Calculated properties

Sr₂Pt₄GaAs₃ (space group P4̄m2) / DFT (r2SCAN) / Pt 5d orbital occupancy per atom: 9.0 / Pt 5d-band center vs. EF (occupied states): -3.64 eV / Ga 4s orbital occupancy per atom: 1.4 / Ga 4s-band center vs. EF (occupied states): -6.73 eV / Ga 4p orbital occupancy per atom: 2.2 / Ga 4p-band center vs. EF (occupied states): -3.46 eV
La₃CoGa₅ (space group P6̄2m) / DFT (r2SCAN) / Ga 4s orbital occupancy per atom: 1.1 / Ga 4s-band center vs. EF (occupied states): -6.08 eV / Ga 4p orbital occupancy per atom: 2.1 / Ga 4p-band center vs. EF (occupied states): -2.38 eV
Na₂TlPuCl₈ (space group P2/m) / r2SCAN+U / Tl 6s orbital occupancy per atom: 1.0 / normalized first moment of the occupied Tl 6s projected density of states about the VBM: -6.90 eV / Tl 6p orbital occupancy per atom: 1.2 / Pu 6d orbital occupancy per atom: 1.7 / Pu 5f orbital occupancy per atom: 5.2 / normalized first moment of the occupied Pu 5f projected density of states about the VBM: -0.50 eV
NiSn(SO4)2 (space group C2/m) / r2SCAN+U / Ni 3d orbital occupancy per atom: 8.2 / normalized first moment of the occupied Ni 3d projected density of states about the VBM: -2.71 eV / Sn 5s orbital occupancy per atom: 1.9 / normalized first moment of the occupied Sn 5s projected density of states about the VBM: -3.29 eV / Sn 5p orbital occupancy per atom: 0.8 / normalized first moment of the occupied Sn 5p projected density of states about the VBM: -4.81 eV